Computed values

crystal & space group & functional & remark & result & experimental value \\
\hline
monoclinic Bi2O2(C4O4) & C2/m & r2SCAN+rVV10 & - & energy above hull (E_hull) 274 meV atom⁻¹; cohesive energy (E_coh) 5.32 eV/atom; volumetric mass density 5.74 g/cm^3; heat of formation with spin-orbit effects included -0.831 eV/atom & - \\
LiMnF4 & I41md & r2SCAN+U & - & energy above hull (E_hull) 0.0 meV atom⁻¹; volumetric mass density 3.43 g/cm^3 & - \\
monoclinic CsFeInF6 & C2 & r2SCAN+U & - & energy above hull (E_hull) 28 meV atom⁻¹; volumetric mass density 3.91 g/cm^3 & - \\
orthorhombic DySI & Pmmn & r2SCAN+rVV10 & 4f levels left out & energy above hull (E_hull) 0.0 meV atom⁻¹; volumetric mass density 5.26 g/cm^3; heat of formation with spin-orbit effects included -2.064 eV/atom & DySI (hexagonal): density 5.23 g/cm³ (X-ray density) \\
monoclinic Y3ONS2 & C2/m & r²SCAN & - & energy above hull (E_hull) 7 meV atom⁻¹; cohesive energy (E_coh) 6.39 eV/atom; volumetric mass density 4.41 g/cm^3 & - \\
MgZn4S5 & P3m1 & r²SCAN & - & energy above hull (E_hull) 18 meV atom⁻¹; cohesive energy (E_coh) 3.34 eV/atom; volumetric mass density 3.67 g/cm^3 & - \\
Rb2Pa(IO3)6 & R-3 & r²SCAN & - & energy above hull (E_hull) 29 meV atom⁻¹; cohesive energy (E_coh) 3.42 eV/atom; volumetric mass density 5.06 g/cm^3; heat of formation with spin-orbit effects included -0.937 eV/atom & - \\
Li2CaNpBr8 & P-1 & r2SCAN+rVV10 & - & energy above hull (E_hull) 42 meV atom⁻¹; cohesive energy (E_coh) 3.66 eV/atom; volumetric mass density 4.20 g/cm^3; heat of formation with spin-orbit effects included -1.800 eV/atom & - \\
tetragonal SrCeV2O8 & I-4m2 & r²SCAN & - & energy above hull (E_hull) 0.0 meV atom⁻¹; cohesive energy (E_coh) 6.23 eV/atom; volumetric mass density 4.39 g/cm^3 & - \\
monoclinic C6H18Cl2N6Pt & P21/c & r2SCAN+rVV10 & - & energy above hull (E_hull) 145 meV atom⁻¹; cohesive energy (E_coh) 4.08 eV/atom; volumetric mass density 2.42 g/cm^3; heat of formation with spin-orbit effects included -0.263 eV/atom & - \\
Cs3Er2PuS6 & C2/m & r2SCAN+rVV10 & 4f levels left out & energy above hull (E_hull) 4 meV atom⁻¹; volumetric mass density 5.64 g/cm^3; M_tot (excl. 4f) 5 μB per formula unit & - \\
Cu2NiO4 & Fdd2 & r2SCAN+U & - & energy above hull (E_hull) 126 meV atom⁻¹; volumetric mass density 5.80 g/cm^3 & - \\
Cd2Os(CN)6 & P-31m & r²SCAN & - & energy above hull (E_hull) 114 meV atom⁻¹; cohesive energy (E_coh) 5.54 eV/atom; volumetric mass density 4.09 g/cm^3; heat of formation with spin-orbit effects included 0.105 eV/atom & - \\
hexagonal VSe & P63/mmc & r²SCAN & - & energy above hull (E_hull) 0.0 meV atom⁻¹; cohesive energy (E_coh) 4.66 eV/atom; volumetric mass density 5.86 g/cm^3 & - \\
monoclinic Rb2TeS3 & P21/c & r2SCAN+rVV10 & - & energy above hull (E_hull) 11 meV atom⁻¹; cohesive energy (E_coh) 3.10 eV/atom; volumetric mass density 3.13 g/cm^3; heat of formation with spin-orbit effects included -0.866 eV/atom & - \\
rhombohedral Cs2CaNiCl6 & R-3m & r2SCAN+U+rVV10 & - & energy above hull (E_hull) 24 meV atom⁻¹; volumetric mass density 3.44 g/cm^3 & - \\
orthorhombic YbCO3 & Pmmn & r²SCAN & - & energy above hull (E_hull) 211 meV atom⁻¹; cohesive energy (E_coh) 5.84 eV/atom; volumetric mass density 7.37 g/cm^3; heat of formation with spin-orbit effects included -2.189 eV/atom & - \\
monoclinic C11H14N2O5 & P21 & r2SCAN+rVV10 & - & energy above hull (E_hull) 192 meV atom⁻¹; cohesive energy (E_coh) 4.80 eV/atom; volumetric mass density 1.50 g/cm^3 & - \\
tetragonal Cs2CuI2Br4 & I4/mmm & r2SCAN+rVV10 & - & energy above hull (E_hull) 45 meV atom⁻¹; cohesive energy (E_coh) 2.66 eV/atom; volumetric mass density 4.70 g/cm^3; heat of formation with spin-orbit effects included -1.046 eV/atom & - \\
Gd3FeO6 & Cmc21 & r2SCAN+U & - & energy above hull (E_hull) 9 meV atom⁻¹; volumetric mass density 7.45 g/cm^3 & - \\
PaI2Br2 & Pbam & r2SCAN+rVV10 & - & energy above hull (E_hull) 55 meV atom⁻¹; cohesive energy (E_coh) 3.90 eV/atom; volumetric mass density 5.39 g/cm^3; heat of formation with spin-orbit effects included -1.345 eV/atom & - \\
orthorhombic Na3Ca2EuBiSb2 & Amm2 & r2SCAN+rVV10 & - & energy above hull (E_hull) 4 meV atom⁻¹; cohesive energy (E_coh) 2.96 eV/atom; volumetric mass density 4.72 g/cm^3; heat of formation with spin-orbit effects included -0.915 eV/atom & - \\
rhombohedral PuCl2F & R3m & r2SCAN+rVV10 & - & energy above hull (E_hull) 43 meV atom⁻¹; cohesive energy (E_coh) 4.84 eV/atom; volumetric mass density 6.10 g/cm^3 & - \\
rhombohedral Ba3W2O9 & R-3m & r²SCAN & - & energy above hull (E_hull) 0.0 meV atom⁻¹; cohesive energy (E_coh) 6.32 eV/atom; volumetric mass density 7.71 g/cm^3; heat of formation with spin-orbit effects included -2.912 eV/atom & - \\
C18H4F4N4S4 & P-1 & r2SCAN+rVV10 & - & energy above hull (E_hull) 302 meV atom⁻¹; cohesive energy (E_coh) 5.49 eV/atom; volumetric mass density 1.99 g/cm^3 & - \\
monoclinic K2CaMg5Si8O22(OH)2 & C2 & r²SCAN & - & energy above hull (E_hull) 0.0 meV atom⁻¹; cohesive energy (E_coh) 5.83 eV/atom; volumetric mass density 3.01 g/cm^3 & - \\
wollastonite (CaSiO3) & P-1 & r²SCAN & - & energy above hull (E_hull) 0.0 meV atom⁻¹; cohesive energy (E_coh) 6.33 eV/atom; volumetric mass density 2.91 g/cm^3 & density 2.8 g/cm³ (wollastonite, specific gravity of mineral) \\
RbAcSiTe4 & P21/m & r2SCAN+rVV10 & - & energy above hull (E_hull) 0.0 meV atom⁻¹; cohesive energy (E_coh) 3.87 eV/atom; volumetric mass density 5.35 g/cm^3; heat of formation with spin-orbit effects included -1.078 eV/atom & - \\
ilmenite-type ZnMnO3 & - & r2SCAN+U & - & energy above hull (E_hull) 8 meV atom⁻¹; volumetric mass density 5.72 g/cm^3 & - \\
monoclinic La2ONBr & C2/m & r²SCAN & - & energy above hull (E_hull) 21 meV atom⁻¹; cohesive energy (E_coh) 5.95 eV/atom; volumetric mass density 5.58 g/cm^3 & - \\
triclinic C18H13ClN2O & P-1 & r2SCAN+rVV10 & - & energy above hull (E_hull) 257 meV atom⁻¹; cohesive energy (E_coh) 5.26 eV/atom; volumetric mass density 1.49 g/cm^3 & - \\
orthorhombic RbLaF4 & Pnma & r²SCAN & - & energy above hull (E_hull) 0.0 meV atom⁻¹; cohesive energy (E_coh) 5.37 eV/atom; volumetric mass density 4.96 g/cm^3 & - \\